Computed values

When GeSi2N4 (space group P21/m) is calculated with GFN1-xTB (tight binding), the volume of the conventional unit cell is 165.7 Å³ and the number of atoms in the cell is 14.

When Ni4SbAs3 (space group Cmcm) is calculated with GGA-PBEsol, the volume of the conventional unit cell is 467.8 Å³ and the number of formula units Z is 4.

When Al4AgNiSr2 (space group Pm) is calculated with GGA-PBEsol, the volume of the conventional unit cell is 173.3 Å³, the number of formula units Z is 1 and the volume per atom is 21.67 Å³.

We ran r²SCAN+rVV10 on Fe4Cu2Rb4O9 (space group P-1) and found that its volume of the conventional unit cell (19 atoms) is 330.2 Å³ and its volume per atom is 17.38 Å³.

We ran r²SCAN on Cu2GdLiF8 (space group I222) and found that its volume of the conventional unit cell is 284.4 Å³ and its number of atoms in the cell is 24.

We ran r²SCAN on lithium metaborate (space group I-42d) and found that its volume of the conventional unit cell is 114.1 Å³, its number of atoms in the cell is 16 and its volume per atom is 7.130 Å³.

When Co2SrO3 (space group Cmmm) is calculated with HSE, the volume of the conventional unit cell (Z = 2) is 157.0 Å³.

We ran r²SCAN on Mn3Ti5 (space group P4/mmm) and found that its volume of the conventional unit cell (8 atoms) is 115.4 Å³.

We ran MACE-MPA-0 (machine-learned potential) on cubic perovskite MoBaO3 and found that its volume of the conventional unit cell is 71.53 Å³ and its number of formula units Z is 1.

We ran WC on AlAu4Sc (space group F-43m) and found that its volume of the conventional unit cell is 451.5 Å³ and its number of formula units Z is 4.

We ran SevenNet-l3i5 (machine-learned potential) on cubic perovskite lead metastannate and found that its volume of the conventional unit cell (5 atoms) is 70.23 Å³.

We ran Tersoff (force field) on Ge3Si (space group C2/m) and found that its volume of the conventional unit cell is 351.0 Å³ and its number of formula units Z is 4.

When SnGa2MgN4 (space group Pmm2) is calculated with r²SCAN+SOC, the volume of the conventional unit cell is 96.41 Å³ and the number of atoms in the cell is 8.

When Gd3CsCCl6 (space group C2/m) is calculated with r²SCAN+rVV10, the volume of the conventional unit cell is 1164 Å³ and the number of atoms in the cell is 44.

We ran r²SCAN+rVV10+SOC on V2Cu4RbCsS8 (space group Pm) and found that its volume of the conventional unit cell is 364.1 Å³ and its number of formula units Z is 1.

We ran r²SCAN on AlGa2Mn3 (space group P2/m) and found that its volume of the conventional unit cell is 81.04 Å³ and its number of atoms in the cell is 6.

When CaHfZrIr2 (space group I-4m2) is calculated with r²SCAN, the volume of the conventional unit cell (10 atoms) is 221.8 Å³.

When Rh3La (space group P63/mmc) is calculated with r²SCAN, the volume of the conventional unit cell is 433.4 Å³ and the number of atoms in the cell is 24.

We ran SevenNet-l3i5 (machine-learned potential) on GdVO4 (space group I41/amd) and found that its volume of the conventional unit cell is 342.1 Å³ and its number of atoms in the cell is 24.

We ran HSE on Ru2Ca2BC (space group P4mm) and found that its volume of the conventional unit cell is 122.4 Å³, its number of formula units Z is 1 and its volume per atom is 20.39 Å³.

We ran r²SCAN on InTl2Sc3Te6 (space group C2/m) and found that its volume of the conventional unit cell (Z = 2) is 757.6 Å³ and its volume per atom is 31.57 Å³.

When NbTi3CN3 (space group R3m) is calculated with r²SCAN, the volume of the conventional unit cell (hexagonal axes) is 239.0 Å³ and the number of atoms in the cell is 24.

We ran r²SCAN on CrK2RbH6 (space group Fm-3m) and found that its volume of the conventional unit cell is 651.2 Å³, its number of formula units Z is 4 and its volume per atom is 16.28 Å³.

When Ni2CoCu (space group F-43m) is calculated with AM05, the volume of the conventional unit cell is 170.4 Å³ and the number of atoms in the cell is 16.